Calculated properties

Q: What does SevenNet-0 (machine-learned potential) give for NbPdSi [P63/mmc, No. 194]?
A: The lowest optical phonon at the zone centre (negative if imaginary) is 33.45 cm⁻¹.

Q: What does r2SCAN meta-GGA give for Sc6Pt2C [P21/c]?
A: The mean Bader charge (Sc) is 1.47 e, the mean Bader charge (Pt) is -2.97 e and the mean Bader charge (C) is -2.28 e.